Crystal & Space group & Theory & Result \\
\hline
TaSi & No. 62 & r2SCAN & unit-cell volume (8 atoms) 121.2 Å³ \\
Al2NbO5 & No. 2 & r2SCAN & unit cell volume 361.3 Å³; number of formula units Z 4 \\
Zn3Ag3Al2 & No. 189 & PET-OMAD-S (machine-learned potential) & unit cell volume 126.5 Å³; number of formula units Z 1 \\
GaAl4P4As & R3m & LDA & volume of the unit cell (hexagonal axes) 611.8 Å³; number of formula units Z 3; volume per atom 20.39 Å³ \\
SrAg2Se2 & No. 166 & SevenNet-0 (machine-learned potential) & cell volume V (hexagonal axes) 376.5 Å³; number of formula units Z 3; volume per atom 25.10 Å³ \\
CdO (cadmium oxide) & No. 225 & PBE+D3(BJ) & cell volume V 106.4 Å³; number of atoms in the cell 8; volume per atom 13.30 Å³ \\
Ti3ZrS3Se5 & No. 8 & rev-vdW-DF2 & volume of the unit cell 513.6 Å³; number of formula units Z 2; volume per atom 21.40 Å³ \\
AgO & P42/mmc & PET-OMAD-S (machine-learned potential) & volume of the unit cell (4 atoms) 56.88 Å³ \\
Cs2MgSn & Cmcm & r2SCAN & volume of the unit cell 768.0 Å³; number of formula units Z 4; volume per atom 48.00 Å³ \\
FeNiCu2 & No. 99 & r2SCAN & cell volume V (Z = 1) 45.39 Å³ \\
Ba2TiO4 & P21/c & r2SCAN & volume of the unit cell (Z = 4) 497.8 Å³ \\
TiH & P-42m & PBEsol & volume of the conventional unit cell (8 atoms) 75.92 Å³ \\
Cu2HfCl4F2 & No. 69 & r2SCAN+rVV10 & unit cell volume 821.5 Å³; number of formula units Z 4 \\
LaBi3Ti3O12 & No. 7 & r2SCAN+rVV10 & volume of the unit cell 478.8 Å³; number of atoms in the cell 38 \\
Ti7GaN2 & No. 225 & MS1 & unit cell volume (40 atoms) 566.6 Å³ \\
BaCaIr2Ge6 & Amm2 & PBEsol & unit cell volume 399.9 Å³; number of formula units Z 2 \\